Calculated properties

GaYF6 (C2/m)
functional: r2SCAN+rVV10
main component Vzz of the EFG tensor at Y: 13.0 ×10²¹ V/m²
ηQ(Y): 0.58
main component Vzz of the EFG tensor at Ga: 2.99 ×10²¹ V/m²
ηQ(Ga): 0.19
magnitude of CQ(Ga): 12.4 MHz
highest nuclear quadrupole resonance frequency of gallium: 6.21 MHz

Pd9Ti2Ge (P4/mmm)
functional: r2SCAN
main component Vzz of the EFG tensor at Ti: 0.28 ×10²¹ V/m²
ηQ(Ti): 0.00
magnitude of CQ(Ti): 1.65 MHz
highest nuclear quadrupole resonance frequency of titanium: 0.354 MHz

MnWB (C2/m)
functional: r2SCAN
main component Vzz of the EFG tensor at B: -0.32 ×10²¹ V/m²
ηQ(B): 0.56
magnitude of CQ(B): 0.317 MHz
highest nuclear quadrupole resonance frequency of boron: 0.166 MHz

Mg2MnO5B (Pbam)
functional: r2SCAN+U
main component Vzz of the EFG tensor at Mn: 5.44 ×10²¹ V/m²
ηQ(Mn): 0.93
magnitude of CQ(Mn): 43.4 MHz
highest nuclear quadrupole resonance frequency of manganese: 11.6 MHz
main component Vzz of the EFG tensor at B: 2.78 ×10²¹ V/m²
ηQ(B): 0.03

Mn4TaMg (F-43m)
functional: r2SCAN
main component Vzz of the EFG tensor at Mg: -0.08 ×10²¹ V/m²
ηQ(Mg): 0.00
magnitude of CQ(Mg): 0.371 MHz
highest nuclear quadrupole resonance frequency of magnesium: 0.111 MHz
main component Vzz of the EFG tensor at Ta: -6.10 ×10²¹ V/m²
ηQ(Ta): 0.00

Ni8MnY3 (R3m)
functional: r2SCAN
main component Vzz of the EFG tensor at Mn: -0.90 ×10²¹ V/m²
ηQ(Mn): 0.00
magnitude of CQ(Mn): 7.19 MHz
highest nuclear quadrupole resonance frequency of manganese: 2.16 MHz

Ni9Cr2V (P4/mmm)
functional: r2SCAN
main component Vzz of the EFG tensor at V: -0.18 ×10²¹ V/m²
ηQ(V): 0.00
magnitude of CQ(V): 0.222 MHz
highest nuclear quadrupole resonance frequency of vanadium: 0.048 MHz
main component Vzz of the EFG tensor at Cr: -0.21 ×10²¹ V/m²
ηQ(Cr): 0.00

CoGdGe (Pnma)
functional: r2SCAN
main component Vzz of the EFG tensor at Gd: -8.32 ×10²¹ V/m²
ηQ(Gd): 0.80
magnitude of CQ(Gd): 255 MHz
highest nuclear quadrupole resonance frequency of gadolinium: 141 MHz
main component Vzz of the EFG tensor at Co: -4.92 ×10²¹ V/m²
ηQ(Co): 0.79

ZnFeMn4N2 (P-6m2)
functional: r2SCAN
main component Vzz of the EFG tensor at Fe: -7.02 ×10²¹ V/m²
ηQ(Fe): 0.56
main component Vzz of the EFG tensor at Zn: -5.51 ×10²¹ V/m²
ηQ(Zn): 0.12
magnitude of CQ(Zn): 16.3 MHz
highest nuclear quadrupole resonance frequency of zinc: 4.86 MHz

AlNb2B6 (P6/mmm)
functional: r2SCAN
main component Vzz of the EFG tensor at Nb: 3.49 ×10²¹ V/m²
ηQ(Nb): 0.00
magnitude of CQ(Nb): 27.0 MHz
highest nuclear quadrupole resonance frequency of niobium: 4.50 MHz
main component Vzz of the EFG tensor at Al: 0.80 ×10²¹ V/m²
ηQ(Al): 0.00

PtNi2Sc8 (C2/m)
functional: r2SCAN
main component Vzz of the EFG tensor at Ni: -2.52 ×10²¹ V/m²
ηQ(Ni): 0.08
magnitude of CQ(Ni): 9.85 MHz
highest nuclear quadrupole resonance frequency of nickel: 4.93 MHz

GaCu5La12 (Immm)
functional: r2SCAN
main component Vzz of the EFG tensor at Ga: -3.85 ×10²¹ V/m²
ηQ(Ga): 0.98
magnitude of CQ(Ga): 15.9 MHz
highest nuclear quadrupole resonance frequency of gallium: 9.15 MHz

K4Ru2OCl10 (tetrapotassium decachloro-μ-oxodiruthenate) (I4/mmm)
functional: r2SCAN+rVV10
main component Vzz of the EFG tensor at Ru: 7.78 ×10²¹ V/m²
ηQ(Ru): 0.00
magnitude of CQ(Ru): 86.5 MHz
highest nuclear quadrupole resonance frequency of ruthenium: 26.0 MHz
main component Vzz of the EFG tensor at O: -1.32 ×10²¹ V/m²
ηQ(O): 0.00

pyrite-type osmium ditelluride
functional: r2SCAN
main component Vzz of the EFG tensor at Te: 30.4 ×10²¹ V/m²
ηQ(Te): 0.00

TlK2Rb3I6 (C2/m)
functional: r2SCAN+rVV10
main component Vzz of the EFG tensor at K: 0.21 ×10²¹ V/m²
ηQ(K): 0.08
magnitude of CQ(K): 0.302 MHz
highest nuclear quadrupole resonance frequency of potassium: 0.151 MHz
main component Vzz of the EFG tensor at Tl: 1.08 ×10²¹ V/m²
ηQ(Tl): 0.17

BiMnB2O6 (P-1)
functional: r2SCAN+U
main component Vzz of the EFG tensor at Bi: -19.6 ×10²¹ V/m²
ηQ(Bi): 0.11
magnitude of CQ(Bi): 200 MHz
highest nuclear quadrupole resonance frequency of bismuth: 33.3 MHz
main component Vzz of the EFG tensor at Mn: -5.15 ×10²¹ V/m²
ηQ(Mn): 0.15